Formula & Space group & Case & Theory & Remark & Result & measured \\
\hline
Ca3Ag2Al9 & Immm & - & r2SCAN meta-GGA & - & bulk elastic modulus 67 GPa & - \\
Be1 Cs2 Rb2 Sb2 & R-3m & 121Sb Mössbauer spectrum & r2SCAN+rVV10 & - & Sb Mössbauer shift δ (w.r.t. InSb) 1.07 mm/s; quadrupolar coupling constant at the Sb nucleus 1.37 mm/s; principal EFG component V_zz at the Sb site -3.12 ×10²¹ V/m²; antimony electric field gradient (EFG) asymmetry parameter 0.00 & - \\
Ag1 C1 La2 Mn1 & P4/mmm & - & r2SCAN meta-GGA & - & absolute value of eQV_zz/h at the manganese nucleus 158 MHz; max. NQR freq. (Mn) 47.5 MHz; principal EFG component V_zz at the Ag site 1.46 ×10²¹ V/m²; silver electric field gradient (EFG) asymmetry parameter 0.00; principal EFG component V_zz at the C site -1.33 ×10²¹ V/m²; carbon electric field gradient (EFG) asymmetry parameter 0.00 & - \\
AlB2-type VB2 & P6/mmm & (11-22) surface plane & r2SCAN meta-GGA & - & E_vac − E_F 4.69 eV & VB2 (P6/mmm): work function 3.88 eV (probably effective work function, thermionic emission) \\
Ge1 Mn8 & Fmmm & (001) surface plane & r2SCAN meta-GGA & - & E_surf 1.36 J/m² & - \\
Ba2P2Se6 & P21/c & Br on Se's site, site 4e at 0.33 0.52 0.26 & r2SCAN+rVV10 with HSE06 band edges & - & (+/0) charge transition level above the VBM 1.41 eV; (+/0) charge transition level below the CBM 1.72 eV; (0/-) charge transition level above the VBM 1.59 eV; (0/-) charge transition level below the CBM 1.54 eV & - \\
Cs1 S4 Si1 Tb1 & P212121 & (001) surface plane, Cs-terminated, with S beneath, from the bulk band edges & r2SCAN+rVV10 & 4f levels left out & surface electron affinity χ 0.73 eV & - \\
Fe2 Mg1 Nb1 & Fm-3m & - & TPSS & doubtful: it includes the strain energy of another functional's geometry & formation energy from the elements 0.25 eV per atom & - \\
Co2 Ge2 La2 N1 & C2/m & - & r2SCAN meta-GGA & - & ρλ product along the least favorable axis 58.4 ×10⁻¹⁶ Ω m²; spin polarization P of the electric current 42 % & - \\
Al2 Ca1 Pt1 Zn1 & I4mm & - & r2SCAN meta-GGA & - & Pt–Al nearest-neighbor distance 2.49 Å; Pt–Zn nearest-neighbor distance 2.53 Å; Ca–Zn nearest-neighbor distance 3.16 Å & - \\
Ir4 Mg1 Sn6 & I-42m & - & r2SCAN meta-GGA & - & average interband ε₂ between 800 and 2500 nm 13 & - \\
Ba1 F6 Hf1 & Cmme & - & r2SCAN meta-GGA & - & main Raman peak position 565 cm-1; % of total integrated Raman intensity in the dominant peak 36; scattering efficiency of the strongest Raman-active phonon 19 ×10⁻⁹ per cm per sr; Raman efficiency (total) 53 ×10⁻⁹ per cm per sr; average electronic dielectric constant 2.41 & - \\
K & Im-3m & - & r2SCAN meta-GGA & - & unscreened intraband plasma energy 4.25 eV; energy of the lowest plasmon mode 3.74 eV; LSPR quality factor −ε′/ε″ (λ = 633 nm) 12; solar absorptivity of the opaque material 8 %; luminous transmittance of a 10 nm thick film 94 %; average interband ε₂ between 800 and 2500 nm 0.00 & plasma energy 3.72 eV (bcc, optical) \\
Ge1 Rh3 Sc4 & Pmmm & - & r2SCAN meta-GGA & - & ρλ product along the least favorable axis 17.9 ×10⁻¹⁶ Ω m² & - \\
Mn1 O6 Os1 Ra1 & C2 & - & r2SCAN+U shifted to the HSE06 gap & - & refractive index along the b axis at 589 nm 1.51; refractive index along the a axis at 589 nm 1.72; index of refraction along c at a wavelength of 589 nm 2.35 & - \\
Fe3 Sn7 & Im-3m & - & r2SCAN+DMFT at 600 K with a fixed double counting, paramagnetic & - & energy gap from paramagnetic DMFT 0.0 eV; highest DMFT-calculated instantaneous local moment along the quantization axis 1.96 μB; long-time μ_loc (DMFT) 0.90 μB & - \\